Computed values

formula & symmetry & case & method & frequency at 50% cumulative lattice thermal conductivity [1/cm] & frequency at 90% cumulative lattice thermal conductivity [1/cm] \\
\hline
MoRh$_{2}$Ba$_{3}$O$_{9}$ & P6$_{3}$/mmc & at 300 kelvin & DFT-r2SCAN & 64 & 213 \\